Simulation summary

Formula & Space group & Method & Result \\
\hline
Pt3Bi4 & R-3m & r2SCAN+D4 & formation energy -0.20 eV per atom \\
Hf2Ir5Be2In intermetallic & P4/mbm & r2SCAN & bulk modulus 238 GPa \\